Simulation summary

Compound & Space group & Theory & Remark & Result \\
\hline
NaCdSb & Pnma & r²SCAN + spin-orbit coupling & The undoped crystal's own electrons and holes change the coefficient by 10 μV/K or more up to 10¹⁸ per cm³ at 300 K, up to 10¹⁹ at 600 K and up to 10²⁰ at 900 K, and the second set's often at heavier doping and lower temperature too. Those values, of which some even have their sign reversed, hang on the gap, and on giving electrons and holes the same relaxation time. r2SCAN usually makes a gap too narrow. HSE06 gives these bands a gap of 0.43 eV & undoped Seebeck coefficient (a, 300 K) 513 μV/K; undoped Seebeck coefficient (a, 600 K) 316 μV/K; undoped Seebeck coefficient (a, 900 K) 208 μV/K; undoped Seebeck coefficient (b, 300 K) -400 μV/K; undoped Seebeck coefficient (b, 600 K) -260 μV/K; undoped Seebeck coefficient (b, 900 K) -202 μV/K \\
Au2AsP2 & C2/m & r²SCAN + spin-orbit coupling & The undoped crystal's own electrons and holes change the coefficient by 10 μV/K or more up to 10²⁰ per cm³ at 300 K, up to 10²⁰ at 600 K and up to 10²⁰ at 900 K, and the second set's often at heavier doping and lower temperature too. Those values, of which some even have their sign reversed, hang on the overlap, and on giving electrons and holes the same relaxation time. r2SCAN can close a real gap. HSE06 gives these bands no gap & undoped Seebeck coefficient (third, 300 K) 9 μV/K; undoped Seebeck coefficient (third, 600 K) -17 μV/K; undoped Seebeck coefficient (third, 900 K) -61 μV/K \\
AlSiP & P3m1 & r²SCAN + spin-orbit coupling & - & undoped Seebeck coefficient (600 K) -280 μV/K; undoped Seebeck coefficient (900 K) -203 μV/K \\
chalcopyrite ZnGeP$_2$ & I$\bar{4}$2d & HSE06 + spin-orbit coupling & - & undoped Seebeck coefficient (c, 900 K) -100 μV/K \\
InS & I4/mmm & r²SCAN + spin-orbit coupling & The undoped crystal's own electrons and holes change the coefficient by 10 μV/K or more up to 10¹⁹ per cm³ at 600 K and up to 10²⁰ at 900 K, and the second set's often at heavier doping and lower temperature too. Those values, of which some even have their sign reversed, hang on the gap, and on giving electrons and holes the same relaxation time. r2SCAN usually makes a gap too narrow. HSE06 gives these bands a gap of 0.63 eV & undoped Seebeck coefficient (300 K) 50 μV/K; undoped Seebeck coefficient (600 K) 8 μV/K; undoped Seebeck coefficient (900 K) -12 μV/K \\
Ba$_5$Bi$_2$O$_2$ & C2/m & r²SCAN + spin-orbit coupling & The undoped crystal's own electrons and holes change the coefficient by 10 μV/K or more up to 10¹⁹ per cm³ at 900 K, and the second set's often at heavier doping and lower temperature too. Those values hang on the gap, and on giving electrons and holes the same relaxation time. r2SCAN usually makes a gap too narrow. HSE06 gives these bands a gap of 1.11 eV & undoped Seebeck coefficient (best conducting, 600 K) -220 μV/K; undoped Seebeck coefficient (best conducting, 900 K) -240 μV/K; undoped Seebeck coefficient (second, 600 K) -331 μV/K; undoped Seebeck coefficient (second, 900 K) -245 μV/K; undoped Seebeck coefficient (third, 600 K) -16 μV/K; undoped Seebeck coefficient (third, 900 K) -237 μV/K \\
HfTi$_2$Ni$_4$As$_4$ & Pm & r²SCAN + spin-orbit coupling & The undoped crystal's own electrons and holes change the coefficient by 10 μV/K or more up to 10²⁰ per cm³ at 300 K, up to 10²¹ at 600 K and up to 10²¹ at 900 K, and the second set's often at heavier doping and lower temperature too. Those values, of which some even have their sign reversed, hang on the overlap, and on giving electrons and holes the same relaxation time. r2SCAN can close a real gap. HSE06 gives these bands no gap & undoped Seebeck coefficient (third, 300 K) -37 μV/K; undoped Seebeck coefficient (third, 600 K) -47 μV/K; undoped Seebeck coefficient (third, 900 K) -50 μV/K \\
Ba$_2$CaIn$_2$As$_4$ & C2/m & r²SCAN + spin-orbit coupling & The undoped crystal's own electrons and holes change the coefficient by 10 μV/K or more up to 10¹⁹ per cm³ at 600 K and up to 10¹⁹ at 900 K, and the second set's often at heavier doping and lower temperature too. Those values, of which some even have their sign reversed, hang on the gap, and on giving electrons and holes the same relaxation time. r2SCAN usually makes a gap too narrow. HSE06 gives these bands a gap of 0.76 eV & undoped Seebeck coefficient (300 K) -341 μV/K; undoped Seebeck coefficient (600 K) -167 μV/K; undoped Seebeck coefficient (900 K) -118 μV/K \\
Ag$_2$GeTe$_2$S & Cmc2$_1$ & r²SCAN + spin-orbit coupling & The undoped crystal's own electrons and holes change the coefficient by 10 μV/K or more up to 10¹⁸ per cm³ at 300 K, up to 10¹⁹ at 600 K and up to 10²⁰ at 900 K, and the second set's often at heavier doping and lower temperature too. Those values, of which some even have their sign reversed, hang on the gap, and on giving electrons and holes the same relaxation time. r2SCAN usually makes a gap too narrow. HSE06 gives these bands a gap of 0.62 eV & undoped Seebeck coefficient (a, 600 K) 11 μV/K; undoped Seebeck coefficient (a, 900 K) 72 μV/K; undoped Seebeck coefficient (b, 300 K) -320 μV/K; undoped Seebeck coefficient (b, 600 K) -171 μV/K; undoped Seebeck coefficient (b, 900 K) -91 μV/K \\
Ag$_3$PSe$_4$ & I$\bar{4}$2m & HSE06 + spin-orbit coupling & - & undoped Seebeck coefficient (a, 900 K) -454 μV/K; undoped Seebeck coefficient (c, 900 K) -545 μV/K \\
Cu$_2$HgGeSe$_3$S & Cm & r²SCAN + spin-orbit coupling & The undoped crystal's own electrons and holes change the coefficient by 10 μV/K or more up to 10¹⁹ per cm³ at 300 K, up to 10²⁰ at 600 K and up to 10²⁰ at 900 K, and the second set's often at heavier doping and lower temperature too. Those values, of which some even have their sign reversed, hang on the gap, and on giving electrons and holes the same relaxation time. r2SCAN usually makes a gap too narrow. HSE06 gives these bands a gap of 0.58 eV & undoped Seebeck coefficient (300 K) -77 μV/K; undoped Seebeck coefficient (600 K) -62 μV/K; undoped Seebeck coefficient (900 K) -73 μV/K \\
Ba$_2$Ca$_2$Sb$_2$O & I4/mmm & HSE06 + spin-orbit coupling & - & undoped Seebeck coefficient (600 K) -42 μV/K; undoped Seebeck coefficient (900 K) -48 μV/K \\